Within vdW-DF2, EuPd<sub>2</sub>Si<sub>2</sub> (I4/mmm) is found to have a spin moment of Eu of 6.72 μB.